- orthorhombic Au2SnSeS2 (space group Cmc2_1, #36): derived from the RPA on the volume (on r²SCAN's orbitals) density by the RPA 7.08 g/cm³